DFT results

HSE06+D3 run on PbLa2Se4 (I-42d) finished: unit-cell volume (28 atoms) = 718.5 Å³
PBE run on chalcopyrite ZnSiAs₂ finished: unit cell volume = 356.1 Å³, number of formula units Z = 4, volume per atom = 22.26 Å³
r2SCAN run on ScMn₆P₄ (P6̄m2) finished: unit cell volume (Z = 1) = 143.1 Å³
PBE run on Be₂Ti₂O₅ (C2/m) finished: conventional cell volume = 164.0 Å³, number of atoms in the cell = 18, volume per atom = 9.110 Å³